Computed values

Task: estimate the r²SCAN result for ordered Ga0.5Al0.5P (space group Pmm2, orthorhombic).
Answer: lowest optical phonon frequency at Γ (imaginary shown as negative) 83.41 1/cm, directionally averaged lattice thermal conductivity κL at 300 K 40.78 W/mK and mean κ_lat of the monoisotopic crystal at T = 300 K 41.86 W/mK

Q: What does GGA-PBEsol give for Mg2CdZn2O5 (space group Imm2, orthorhombic)?
A: The lowest optical phonon frequency at Γ (imaginary shown as negative) is 63.19 1/cm.

Q: What does GGA-PBEsol give for BeZnTe2 (space group R3m, rhombohedral) (+4.5% biaxial strain in the (0001) plane, other dimensions held)?
A: The lowest optical phonon frequency at Γ (imaginary shown as negative) is 56.22 1/cm.

Task: estimate the PET-OMAD-S (machine-learned potential) result for MgPb3Sn2Se6 (space group P3m1, trigonal) (+5.4% shear strain between [11-20] and [1-100]).
Answer: lowest optical phonon frequency at Γ (imaginary shown as negative) 25.90 1/cm